compound & expt. & functional & average linear TEC at T = 100 K [ppm/°C] & average linear TEC at T = 200 K [ppm/°C] & average linear TEC at T = 300 K [ppm/°C] & average linear TEC at T = 400 K [ppm/°C] & average linear TEC at T = 500 K [ppm/°C] & average linear TEC at T = 700 K [ppm/°C] \\
\hline
zinc blende gallium mononitride & GaN (hexagonal, P63mc): linear thermal expansion coefficient = 5.59 10⁻⁶/K (used for in-plane mismatch) & r²SCAN & 0.7 & 2.4 & 3.8 & 4.7 & 5.2 & 5.6 \\
A15 IrV3 & - & r²SCAN & 3.1 & 5.4 & 6.1 & 6.4 & 6.5 & 6.6 \\